Tl$_{2}$TaNbO$_{2}$Br$_{8}$ (P1, No. 1) by rev-vdW-DF2 → cell volume 380.0 Å³, number of atoms in the cell 14
CdMg7O8 (P3m1) by GGA-PBEsol → unit cell volume (16 atoms) 198.2 Å³